First-principles data

Task: estimate the HSE06 hybrid DFT result for CsMnIn2Cl5 (I4/mcm).
Answer: largest sphere-integrated Mn moment magnitude 4.32 μB

Task: estimate the HSE06 hybrid DFT result for Li2Cr2(HPO4)3(PO4) (#1).
Answer: largest sphere-integrated Cr moment magnitude 2.28 μB

Task: estimate the HSE06 hybrid DFT result for Sr3IrN3 (#176).
Answer: largest sphere-integrated Ir moment magnitude 0.17 μB and largest sphere-integrated N moment magnitude 0.13 μB

Task: estimate the HSE06 hybrid DFT result for Cu3(PO4)F3 (#146).
Answer: largest sphere-integrated Cu moment magnitude 0.78 μB

Q: What does HSE06 hybrid DFT give for KCr3O8 (C2/m)?
A: The largest sphere-integrated Cr moment magnitude is 2.36 μB.

Task: estimate the HSE06 hybrid DFT result for NaCeMgBr6 (#163).
Answer: largest sphere-integrated Ce moment magnitude 0.99 μB

Task: estimate the HSE06 hybrid DFT result for CsFe2Cl6 (C2).
Answer: largest sphere-integrated Fe moment magnitude 3.91 μB and largest sphere-integrated Cl moment magnitude 0.17 μB

Task: estimate the HSE06 hybrid DFT result for Tutton's salt Cs2Fe(SO4)2·6H2O.
Answer: largest sphere-integrated Fe moment magnitude 3.50 μB

Q: What does HSE06 hybrid DFT give for Na5UO6 (C2/m)?
A: The largest sphere-integrated O moment magnitude is 0.18 μB.

Task: estimate the HSE06 hybrid DFT result for Cu2GaF6 (#58).
Answer: largest sphere-integrated Cu moment magnitude 0.44 μB

Q: What does HSE06 hybrid DFT give for BaScIrO6 (#149)?
A: The largest sphere-integrated Ir moment magnitude is 0.77 μB and the largest sphere-integrated O moment magnitude is 0.21 μB.

Q: What does HSE06 hybrid DFT give for RbLiUBr5 (#15)?
A: The largest sphere-integrated U moment magnitude is 2.79 μB.

Task: estimate the HSE06 hybrid DFT result for Mn3VBr8 (R-3m).
Answer: largest sphere-integrated Mn moment magnitude 4.55 μB and largest sphere-integrated V moment magnitude 2.59 μB

Q: What does HSE06 hybrid DFT give for Rb3AgPb2F9 (#164)?
A: The largest sphere-integrated Ag moment magnitude is 0.31 μB.

Task: estimate the HSE06 hybrid DFT result for K4(O2)Br3 (#15).
Answer: largest sphere-integrated O moment magnitude 0.31 μB

Task: estimate the HSE06 hybrid DFT result for C4H4N2O10V4Zn (#63).
Answer: largest sphere-integrated V moment magnitude 0.44 μB and largest sphere-integrated O moment magnitude 0.20 μB

Task: estimate the HSE06 hybrid DFT result for Au(O2)F4 (P-1).
Answer: largest sphere-integrated O moment magnitude 0.30 μB

Task: estimate the HSE06 hybrid DFT result for BiCu3O2(SeO3)2I (Pmmn).
Answer: largest sphere-integrated Cu moment magnitude 0.75 μB and largest sphere-integrated O moment magnitude 0.20 μB

Q: What does HSE06 hybrid DFT give for ScTiO (P4/nmm)?
A: The largest sphere-integrated Ti moment magnitude is 0.75 μB.

Task: estimate the HSE06 hybrid DFT result for Mg3FeSi2O8 (#14).
Answer: largest sphere-integrated Fe moment magnitude 3.49 μB

Q: What does HSE06 hybrid DFT give for Sr2Ti13O22 (#5)?
A: The largest sphere-integrated Ti moment magnitude is 0.68 μB.

Task: estimate the HSE06 hybrid DFT result for Fe4(PO4)3 (#15).
Answer: largest sphere-integrated Fe moment magnitude 3.79 μB

Q: What does HSE06 hybrid DFT give for Na2CoAuO4 (Amm2)?
A: The largest sphere-integrated Co moment magnitude is 1.68 μB.

Q: What does HSE06 hybrid DFT give for CrSnF4 (C2/c)?
A: The largest sphere-integrated Cr moment magnitude is 3.13 μB.